Sr2CoPdO4 (strontium cobalt palladium oxide) (Pm) / r2SCAN+U / volume of the unit cell 119.4 Å³ / number of atoms in the cell 8
HfWS2Te2 (Cm) / rev-vdW-DF2 / volume of the unit cell (12 atoms) 279.4 Å³ / volume per atom 23.28 Å³
CaV2O4 (calcium vanadium oxide) (Fd-3m) / GGA-PBEsol / volume of the unit cell 654.6 Å³ / number of atoms in the cell 56 / volume per atom 11.69 Å³
In (Im-3m) / GGA-PBE / volume of the unit cell 55.41 Å³ / number of atoms in the cell 2